Calculated properties

## Pb₂VO₄ (I4/mmm)
PBEsol+DMFT results
electronic heat capacity coefficient γ: 35.819 mJ/(mol K²)

## C15 ScCo₂
PBEsol+DMFT results
electronic heat capacity coefficient γ: 9.924 mJ/(mol K²)
measured: Sommerfeld coefficient 24.39 mJ/(mol K²) (MgCu2 type)

## FeIr₄ (C2/m), -3% biaxial strain in (001), no Poisson relaxation
PBEsol+DMFT results
electronic heat capacity coefficient γ: 17.445 mJ/(mol K²)

## Ti₂ZnSn (I4/mmm)
PBEsol+DMFT results
electronic heat capacity coefficient γ: 11.104 mJ/(mol K²)

## W₂V₂S₅Te₃ (Pm)
PBEsol+DMFT results
electronic heat capacity coefficient γ: 20.45 mJ/(mol K²)

## Pt₃Ni₅ (Cmmm)
PBEsol+DMFT results
electronic heat capacity coefficient γ: 73.688 mJ/(mol K²)

## CsCl-type HfNi
PBEsol+DMFT results
electronic heat capacity coefficient γ: 4.450 mJ/(mol K²)

## NbCoNiAl (F4̄3m), (110) surface plane, film 4.2 angstroms in thickness
PBEsol+DMFT results
electronic heat capacity coefficient γ: 25.772 mJ/(mol K²)

## La₂Fe₁₇ (R3̄m), under biaxial strain of -2% in the (0001) plane
PBEsol+DMFT results
electronic heat capacity coefficient γ: 286.7 mJ/(mol K²)

## Ir2CoZn (I-4m2), (100) surface, 7.4 Å film
PBEsol+DMFT results
electronic heat capacity coefficient γ: 25.912 mJ/(mol K²)

## Ti2AsS2 (C2/m)
PBEsol+DMFT results
electronic heat capacity coefficient γ: 10.460 mJ/(mol K²)

## MnP-type MoAs
PBEsol+DMFT results
electronic heat capacity coefficient γ: 2.946 mJ/(mol K²)

## W₂CoNi (I4/mmm)
PBEsol+DMFT results
electronic heat capacity coefficient γ: 9.892 mJ/(mol K²)

## Ti₂PtAl₃ (Cmmm), (010) surface plane, film 12.0 angstroms in thickness
PBEsol+DMFT results
electronic heat capacity coefficient γ: 19.146 mJ/(mol K²)

## Ba3Cu2O5 (Immm)
PBEsol+DMFT results
electronic heat capacity coefficient γ: 5.93 mJ/(mol K²)

## Y₂CoAg (P4/mmm), (110) surface plane, film 7.1 angstroms in thickness
PBEsol+DMFT results
electronic heat capacity coefficient γ: 8.836 mJ/(mol K²)